First-principles data

At the r²SCAN level, RhPt2Bi4 [#12] shows a bandwidth of hyperbolic dispersion of 0.00 eV and an average interband ε₂ between 800 and 2500 nm of 52.
According to r²SCAN, Mg2Ag9Ga [#123] has a bandwidth of hyperbolic dispersion of 0.00 eV and an average interband ε₂ between 800 and 2500 nm of 20.